Simulation summary

[HSE06 hybrid DFT] MgHgZn2S4(110) (I-42m), MgHgS2-terminated, with Zn2S2 beneath, from the bulk band edges: surface ionization energy = 6.6 eV
[SOGGA11] LiSrBi (P63/mmc): bulk modulus = 29 GPa
[r2SCAN+rVV10] BaSnSe2F (P4/nmm): electrons per atom (filled shells, Se 4p) = 4.7, band centre from the Fermi level (filled shells, Se 4p) = -2.23 eV, electrons per atom (filled shells, F 2p) = 5.8, band centre from the Fermi level (filled shells, F 2p) = -4.59 eV
[r2SCAN+U] Ag2Ni2TeO6 (C2/m): energy above hull = 19 meV/atom, density = 6.73 g/cm³, formation energy with spin-orbit coupling = -0.966 eV/atom
[r2SCAN meta-GGA] SrRuOsO6 (P312), calculated at 300 K: lattice thermal conductivity within one 100 nm grain (a) = 4.7 W/(m K), lattice thermal conductivity within one 100 nm grain (b) = 4.7 W/(m K), lattice thermal conductivity within one 100 nm grain (c) = 2.1 W/(m K)
[PBEsol+DMFT] 1T-VS2: largest lasting moment of a d shell in the paramagnet = 0.365 μB, largest instantaneous moment of a d shell = 1.807 μB, mass enhancement of the quasiparticles = 1.367
[HSE06 hybrid DFT] MoTaW4 (Cmmm): formation energy = -0.1 eV per atom
[r2SCAN+rVV10 with HSE06 band edges] Ta2O5 (100)/MgB9N (0001) junction: valence offset (film less substrate) = -2.50 eV, conduction offset (film less substrate) = -0.165 eV